| Crystal | Space group | System | Functional | Remark | Result |
|---|---|---|---|---|---|
| orthorhombic Sr(OH)2 | Pnma | (001) slab, outermost layer OH, subsurface H, O and Sr | r²SCAN | - | height of occupied surface states above the valence-band maximum (VBM) 0.62 eV; unoccupied surface-state position below the conduction band edge 0.17 eV; tensile surface stress τ averaged over in-plane directions 0.1 N/m |
| Na3HoCl6 | P21/c | (10-1) surface, ending in Cl over Cl and Cl | r2SCAN+rVV10 | 4f levels left out | height of occupied surface states above the valence-band maximum (VBM) 0.95 eV; tensile surface stress τ averaged over in-plane directions 0.3 N/m |
| SrAg2V4O12 | P4/nbm | (110) surface, ending in half a plane of SrAg over 2 O | r²SCAN | - | height of occupied surface states above the valence-band maximum (VBM) 0.26 eV; unoccupied surface-state position below the conduction band edge 0.26 eV; tensile surface stress τ averaged over in-plane directions -0.7 N/m |
| NaH | Fm-3m | (210) surface, ending in NaH over NaH | r²SCAN | - | height of occupied surface states above the valence-band maximum (VBM) 0.11 eV; tensile surface stress τ averaged over in-plane directions 0.2 N/m |
| PbSb2O6-type CaSb2O6 | P-31m | (0001) slab, outermost layer a half layer of Ca, subsurface 3 O | r²SCAN | - | height of occupied surface states above the valence-band maximum (VBM) 0.20 eV; tensile surface stress τ averaged over in-plane directions -1.4 N/m |
| Rb3Ta(O2)4 | I-42m | (101) surface, ending in half a plane of Rb over O | r²SCAN | - | height of occupied surface states above the valence-band maximum (VBM) 0.21 eV; tensile surface stress τ averaged over in-plane directions 0.1 N/m |
| triclinic CuSnF6 | P-1 | (032) slab, outermost layer 3 F, subsurface CuSn | r²SCAN | - | height of occupied surface states above the valence-band maximum (VBM) 0.13 eV; unoccupied surface-state position below the conduction band edge 0.30 eV; tensile surface stress τ averaged over in-plane directions -0.1 N/m |
| monoclinic Sr6Y2Al4O15 | C2 | (001) slab, outermost layer a half layer of Sr, subsurface O | r²SCAN | - | height of occupied surface states above the valence-band maximum (VBM) 1.08 eV; unoccupied surface-state position below the conduction band edge 1.81 eV; tensile surface stress τ averaged over in-plane directions -0.8 N/m |
| triclinic Mg2B2O5 | P-1 | (10-1) slab, outermost layer O, subsurface Mg | r²SCAN | - | height of occupied surface states above the valence-band maximum (VBM) 0.54 eV; unoccupied surface-state position below the conduction band edge 0.87 eV; tensile surface stress τ averaged over in-plane directions 0.9 N/m |
| vacancy-ordered double perovskite Cs2SnCl6 | Fm-3m | (110) slab, outermost layer 2 Cl, subsurface Cs2SnCl2 | r2SCAN+rVV10 | - | height of occupied surface states above the valence-band maximum (VBM) 0.18 eV; tensile surface stress τ averaged over in-plane directions 0.0 N/m |
| rhombohedral Sr7Zr(BO3)6 | R-3 | (31-42) slab, outermost layer 2 O, subsurface O | r²SCAN | - | height of occupied surface states above the valence-band maximum (VBM) 1.31 eV; unoccupied surface-state position below the conduction band edge 0.30 eV; tensile surface stress τ averaged over in-plane directions 0.7 N/m |
| trigonal BaSrCaMgSi2O8 | P3m1 | (11-20) slab, outermost layer 2 O, subsurface BaSrCaMgSi2O4 | r²SCAN | - | height of occupied surface states above the valence-band maximum (VBM) 0.43 eV; unoccupied surface-state position below the conduction band edge 1.15 eV; tensile surface stress τ averaged over in-plane directions 0.2 N/m |
| orthorhombic In2Mo3O12 | Pbcn | (010) slab, outermost layer 4 O, subsurface Mo and 2 Mo | r²SCAN | - | height of occupied surface states above the valence-band maximum (VBM) 2.16 eV; tensile surface stress τ averaged over in-plane directions 0.3 N/m |
| orthorhombic LiH2PO3 | Pna21 | (010) slab, outermost layer H, subsurface H (out of Li2H2), PO, O, O, H, Li2H (out of Li2H2) and O | r²SCAN | - | height of occupied surface states above the valence-band maximum (VBM) 0.17 eV; tensile surface stress τ averaged over in-plane directions 0.1 N/m |
| SrAgVO4 | P21/m | (010) surface, ending in O over SrAgVO2 | r²SCAN | - | height of occupied surface states above the valence-band maximum (VBM) 0.13 eV; tensile surface stress τ averaged over in-plane directions 0.7 N/m |
| monoclinic CsTi2Cl7 | P21/m | (10-1) slab, outermost layer Cl, subsurface 2 Cl | r2SCAN+U+rVV10 | - | height of occupied surface states above the valence-band maximum (VBM) 0.11 eV; tensile surface stress τ averaged over in-plane directions 0.1 N/m |